Calculated properties

r²SCAN predicts that Zn3O2 [I-4m2] has a net moment per formula unit of 0.00 μB.

r²SCAN gives Ni3In2O8 [C2/m] a net moment per formula unit of 0.00 μB.